Simulation summary

trigonal SiO2(10-10)/InTaO4(010) heterostructure | r2SCAN+rVV10 with HSE06 band edges | valence offset (film less substrate) -0.0625 eV | conduction offset (film less substrate) 2.44 eV
RbSmS2(0001)/GaAs(111)A heterostructure, fit 2 | r2SCAN+rVV10 with HSE06 band edges (remark: 4f levels left out) | valence offset (film less substrate) 0.842 eV | conduction offset (film less substrate) 2.63 eV
BeO(0001)B/Mg2PN3(100) heterostructure, fit 2 | r2SCAN+rVV10 with HSE06 band edges | valence offset (film less substrate) -3.34 eV | conduction offset (film less substrate) 1.11 eV
CuBSe2(101)/cubic La2O3(110) heterostructure | r2SCAN+rVV10 with HSE06 band edges | valence offset (film less substrate) 1.28 eV | conduction offset (film less substrate) -1.28 eV
CaO2H2(0001)/ZnO(0001)A heterostructure, fit 2 | r2SCAN+rVV10 with HSE06 band edges | valence offset (film less substrate) -1.45 eV | conduction offset (film less substrate) 2.17 eV
AgInTe2(110)/AgI(110) heterostructure | r2SCAN+rVV10 (remark: not checked against measurements) | valence offset (film less substrate) 0.41 eV | conduction offset (film less substrate) -0.75 eV
CaF2(110)/ZrSe3(001) heterostructure | r2SCAN+rVV10 with HSE06 band edges | valence offset (film less substrate) -3.07 eV | conduction offset (film less substrate) 5.47 eV
RbF(100)/InGaN2(100) [wurtzite (11-20)] heterostructure | r2SCAN+rVV10 with HSE06 band edges | valence offset (film less substrate) -4.67 eV | conduction offset (film less substrate) 1.48 eV
AgInS2(101)/CdSnP2(101) heterostructure, fit 2 | r2SCAN+rVV10 with HSE06 band edges (remark: this method missed its lab check) | valence offset (film less substrate) -0.52 eV | conduction offset (film less substrate) -0.27 eV
Pnma LaScO3(001) on Immm CsS(011) | r2SCAN+rVV10 with HSE06 band edges | valence offset (film less substrate) -1.93 eV | conduction offset (film less substrate) 1.21 eV
YOF(0001)/HfSiO4(100) heterostructure | r2SCAN+rVV10 with HSE06 band edges | valence offset (film less substrate) 0.70 eV | conduction offset (film less substrate) 0.07 eV
NaBr(100)/AlSb(100) heterostructure, fit 2 | r2SCAN+rVV10 with HSE06 band edges | valence offset (film less substrate) -2.63 eV | conduction offset (film less substrate) 1.15 eV
rhombohedral GeTe(11-20)/AgInSe2(110) heterostructure | r2SCAN+rVV10 with HSE06 band edges | valence offset (film less substrate) 1.14 eV | conduction offset (film less substrate) 0.96 eV
P63mc ZnO(10-10) on I41/amd GdVO4(110) | r2SCAN+rVV10 with HSE06 band edges (remark: 4f levels left out) | valence offset (film less substrate) 0.85 eV | conduction offset (film less substrate) -1.09 eV
Bi2TeO6(010)/AlGa3N4(010) [wurtzite (11-20)] heterostructure | r2SCAN+rVV10 with HSE06 band edges | valence offset (film less substrate) -0.444 eV | conduction offset (film less substrate) -1.21 eV
Ba4Sb2O(001)/AlNbO4(20-1) heterostructure | r2SCAN+rVV10 with HSE06 band edges | valence offset (film less substrate) 4.57 eV | conduction offset (film less substrate) 0.41 eV